InSeSn2Te2 (Imm2), (010) surface by r²SCAN → E_vac − EF 4.3 eV
CuF6In (C2/m) by r2SCAN+rVV10 → convex hull distance ΔE_hull 68 meV/atom, cohesive energy per atom 3.71 eV per atom, density 4.96 g cm⁻³
Cu3Ge2Sr (C2/m) by r²SCAN → electronic density of states at the Fermi level N(EF) 0.41 per eV per atom
GaO6ScZn3 (R3m), temperature: 600 K by r²SCAN → median mean free path (MFP) of heat-conducting phonons 29 nm, median group velocity vg of the heat carriers 2.9 km/s, median relaxation time of heat-carrying phonons 10 ps
Ga3PdSc4 (Pmm2) by r²SCAN → interband part of Im ε(ω) at a photon energy of 3 eV 9.7, interband part of Im ε(ω) at a photon energy of 5 eV 9.3
Rb3Tb2DyTe6 (C2/m) by r2SCAN+rVV10 shifted to the HSE06 gap (remark: 4f levels left out) → computed onset energy in excess of the band gap Eg 0.95 eV, threshold energy for direct absorption of 10 per micrometer 2.95 eV, α at 589 nm (direct transitions only) 0.00 per μm, ideal solar conversion efficiency of a 0.5 micron thick PV cell without phonon-assisted absorption 3.8 %
ScAg3Zn4 (P4/mmm) by r²SCAN → principal EFG component Vzz at the Sc site -0.92 ×10²¹ V/m², electric field gradient asymmetry η at the scandium nucleus 0.00, size of the Sc NMR quadrupolar coupling CQ 4.87 MHz, highest Sc NQR frequency 1.04 MHz, principal EFG component Vzz at the Zn site -0.95 ×10²¹ V/m², electric field gradient asymmetry η at the zinc nucleus 0.41
CeK2S6Sb2 (C2/m) by r2SCAN+rVV10 → density-of-states mass of conduction electrons 34 m_e, effective density of states for electrons at room temperature 4.9e+21 per cm³, ΔE to next CB 0.09 eV, hole effective mass 1.3 m_e, hole density-of-states effective mass 1.7 m_e, valence band effective density of states Nv at room temperature 5.7e+19 per cm³
NbIr5Al4 (P4/mmm) by r²SCAN → Nb 4d PDOS per atom integrated over occupied states 4.1, niobium 4d band centre (filled states only, Fermi level at zero) -2.69 eV, Ir 5d PDOS per atom integrated over occupied states 8.1, iridium 5d band centre (filled states only, Fermi level at zero) -3.65 eV, Al 3p PDOS per atom integrated over occupied states 2.2, aluminum 3p band centre (filled states only, Fermi level at zero) -5.24 eV
AsGa5P2Sb2 (R3m), constrained to the In5P2AsSb2 lattice by vdW-DF3-opt2 → computed band gap 0.0 eV
Cl9CsMn3Rb2 (R-3m) by r2SCAN+U+rVV10 shifted to the HSE06 gap → ordinary refractive index at 589 nm 1.76, nc(589 nm) 1.77
Al5Co2IrNi2 (P2/m) by r²SCAN → V/N 12 A^3/atom
LiGaGeO4 (R-3) by r²SCAN → elastic tensor component C11 127 GPa, elastic tensor component C12 67.7 GPa, elastic tensor component C13 44.3 GPa, elastic tensor component C33 176 GPa, elastic tensor component C44 31.5 GPa, elastic tensor component C14 1.2 GPa
BiO8P2Rb3 (P-3m1) by r²SCAN → density-of-states mass of conduction electrons 0.66 m_e, effective density of states for electrons at room temperature 1.4e+19 per cm³, ΔE to next CB 0.66 eV, hole effective mass 2.0 m_e, hole density-of-states effective mass 2.9 m_e, valence band effective density of states Nv at room temperature 1.2e+20 per cm³
Rb2SrAs2O7 (C2/c) by r²SCAN → convex hull distance ΔE_hull 0.0 meV/atom, cohesive energy per atom 4.46 eV per atom, density 4.09 g cm⁻³
Cu3Mn2O4S4Sr4 (Ibam) by r²SCAN → log-log slope of magnetic moment versus volume 0.10, incompressibility K 88.1 GPa